We ran G0W0 with spin-orbit coupling on ordered Cd0.875Zn0.125Te (F-43m) and found that its calculated bandgap energy is 1.51 eV. When Mg3BN3 (P4/mmm) (-1% axial strain in the [001] direction) is calculated with DFT-HSE06, the calculated bandgap energy is 1.17 eV. When MgBeSe2 (P-4m2) is calculated with SOGGA, the calculated bandgap energy is 2.59 eV. We ran HISS on ordered Al0.5Ga0.5Pt (I4/mmm) and found that its calculated bandgap energy is 0.00 eV. When CePd2Ge2 (I4/mmm) is calculated with DFT-HSE06, the calculated bandgap energy is 0.00 eV. We ran WC on Si2CN4 (Aea2) (-0.5% axial strain in the [010] direction) and found that its calculated bandgap energy is 4.24 eV. When TlSe-type TlInSe2 (lattice parameters and atomic positions from r2SCAN+rVV10) is calculated with TASK, the calculated bandgap energy is 1.79 eV. Measurements on it find a band gap of 1.1 eV. We ran DFT-HSE06 on wurtzite BeS and found that its calculated bandgap energy is 4.65 eV. Experiment gives BeS (F-43m) a band gap of 5.5 eV. When Zn2Ta3O5N3 (Cmc2_1) is calculated with DFT-PBEsol, the calculated bandgap energy is 1.88 eV. We ran DFT (LDA) on Ba2TiNbO6 (Fm-3m) and found that its calculated bandgap energy is 0.00 eV. We ran r2SCAN+U on Ba2NpVO6 (C2/m) and found that its calculated bandgap energy is 1.21 eV. We ran HSE06+D3(BJ) on C9H7Bi3 (P-1) and found that its calculated bandgap energy is 0.00 eV. When W2CoB2 (Immm) is calculated with DFT-PBEsol, the calculated bandgap energy is 0.00 eV. When La6SbS4 (Cmcm) is calculated with DFT-HSE06, the calculated bandgap energy is 0.00 eV. We ran DFT-HSE06 on InSnS2 (P-1) and found that its calculated bandgap energy is 0.86 eV. When NaZnCo2F8 (Cmmm) is calculated with DFT-HSE06, the calculated bandgap energy is 0.57 eV.